Simulation summary

LaCsSeTe (R3m)
functional: HSE06
unit-cell volume (hexagonal axes): 477.6 Å³
number of atoms in the cell: 12
volume per atom: 39.80 Å³

C4Ge3Si3 (Imm2, no. 44)
functional: GFN1-xTB (tight binding)
unit cell volume (20 atoms): 292.2 Å³
volume per atom: 14.61 Å³

BaLaCrO4 (I4mm, no. 107)
functional: r2SCAN+U
unit cell volume (14 atoms): 197.7 Å³

rhombohedral dibismuth tritelluride (R-3m, no. 166)
functional: LDA
volume of the conventional unit cell (hexagonal axes, Z = 3): 490.8 Å³
volume per atom: 32.72 Å³